Computed values

| crystal | space group | system | method | (-/0) level relative to the valence band maximum [eV] | (-/0) level's depth below the conduction band minimum [eV] |
|---|---|---|---|---|---|
| BaMg2Bi2 | P-3m1 | C on Bi's site | HSE06 | 0.02 | 1.10 |